First-principles data

- Hf5C4P [Immm]: MACE-MPA-0 (machine-learned potential) compression modulus 215 GPa
- Au2 Cu1 Zn6 [No. 12]: r2SCAN compression modulus 122 GPa
- Co1 Mn8 [No. 139]: PET-OMat-S (machine-learned potential) (remark: not the ground state) compression modulus 98 GPa
- As1 Cu1 Ge1 Zr1 [No. 129]: r2SCAN compression modulus 126 GPa
- Ag1 Al1 Au3 [No. 8]: PET-OMAD-S (machine-learned potential) compression modulus 134 GPa
- B2 Ba4 N4 O1 [No. 64]: r2SCAN compression modulus 59 GPa
- N2 Sr3 [No. 167]: r2SCAN compression modulus 58 GPa
- La2 O1 Sn1 [No. 129]: r2SCAN compression modulus 68 GPa
- C1 Ni3 Ta8 [No. 89]: PBEsol compression modulus 244 GPa
- Ca2 Pd3 Rh1 Sn4 [No. 115]: r2SCAN compression modulus 86 GPa
- In5N3P2 [R3m]: PET-MAD-S 1.6 (machine-learned potential) compression modulus 97 GPa
- CsRbIn2O2 [Cm]: LDA compression modulus 29 GPa
- Ti5 V4 W1 [No. 123], under an applied pressure of 4 GPa: PBEsol compression modulus 172 GPa
- Al4 Ru1 Sc5 [No. 123]: r2SCAN compression modulus 92 GPa
- trigonal Ti2C [No. 166]: r2SCAN compression modulus 143 GPa
- Bi1 Ir1 Sb1 [No. 14]: PBEsol compression modulus 117 GPa
- Hf3 Te2 [No. 139]: r2SCAN+rVV10 compression modulus 56 GPa
- AgZn2InSe4 [I-42m]: SevenNet-0 (machine-learned potential) compression modulus 48 GPa
- Ag2 Ba3 S4 [No. 12]: r2SCAN+rVV10 compression modulus 51 GPa
- Ag5 Mn3 [No. 10]: PBEsol compression modulus 111 GPa
- Cs1 S6 Sc3 Th2 [No. 164]: r2SCAN compression modulus 83 GPa
- Co2 Rh1 Sc4 [No. 166]: r2SCAN compression modulus 85 GPa
- Mn3Co4Ge [I4/mmm]: r2SCAN compression modulus 136 GPa
- Co2 Ga1 Nb2 Sb1 [No. 122]: PBEsol compression modulus 180 GPa